Calculated properties

[LAK] trigonal Sr4Mg3Zn5P8 (strontium magnesium zinc phosphide) in P3m1: unit-cell volume = 439.2 Å³, number of atoms in the cell = 20
[PBEsol] cubic SrB6 (strontium boride) in Pm-3m: unit-cell volume = 72.82 Å³, number of formula units Z = 1
[HSEsol] rhombohedral MgSi4C4O in R3m: unit-cell volume (hexagonal axes, Z = 3) = 303.0 Å³
[r2SCAN] tetragonal BeZnSi2N4 in I-4: unit-cell volume (Z = 2) = 148.6 Å³
[vdW-DF-cx] tetragonal Hf-Fe-Ga compound HfFeGa5 in P4/mmm: unit-cell volume (Z = 1) = 109.0 Å³, volume per atom = 15.58 Å³
[r2SCAN] AgPbAsS3 in P21/c: unit-cell volume (Z = 4) = 567.8 Å³, volume per atom = 23.66 Å³
[PBE] trigonal Si8Ge3C3Sn2 in P3m1: unit-cell volume = 301.4 Å³, number of formula units Z = 1
[r2SCAN] hexagonal Ti-Cu compound TiCu2 in P6/mmm: unit-cell volume = 38.95 Å³, number of formula units Z = 1
[r2SCAN+rVV10] Hg4ZnS5 in I-4m2: unit-cell volume = 484.3 Å³, number of atoms in the cell = 20
[LDA] Ni2AuSn in Fm-3m: unit-cell volume = 222.0 Å³, number of formula units Z = 4
[r2SCAN] monoclinic Sr2LaV2O7 (strontium lanthanum vanadium oxide) in C2/m: unit-cell volume = 605.8 Å³, number of atoms in the cell = 48
[RPBE] L12 ScAl3 in Pm-3m: unit-cell volume (Z = 1) = 70.84 Å³
[MACE-MPA-0 (machine-learned potential)] Ta2TiMoP4 in Pmm2: unit-cell volume = 119.5 Å³, number of atoms in the cell = 8, volume per atom = 14.94 Å³
[LDA] Sn4GeTe5 in R-3m: unit-cell volume (hexagonal axes, 30 atoms) = 882.5 Å³
[PBEsol] Zr2ZnC in P63/mmc: unit-cell volume = 132.7 Å³, number of formula units Z = 2
[PBE+D3(BJ)] orthorhombic Bi2Se3 (bismuth selenide) in Pnma: unit-cell volume (Z = 4) = 549.0 Å³